cubic titanium(IV) sulfide in Fd-3m, [001]–[110] shear strain: +1.12% by r2SCAN meta-GGA → reflectance at 589 nm 44.14 %, refractive index at a wavelength of 589 nm 2.501, absorption index k at 589 nm 2.377, refractive index at a wavelength of 193 nm 0.975, absorption index k at 193 nm 1.779; vs expt.: unstrained TiS2 (P-3m1): refractive index = 3.79 (at 589 nm, only one index listed)
tetragonal W3CrO12 in I4mm, constrained to the W3MoO12 lattice by DFT (PBEsol) → reflectance at 589 nm 33.01 %, refractive index at a wavelength of 589 nm 2.810, refractive index at a wavelength of 193 nm 0.941, absorption index k at 193 nm 1.212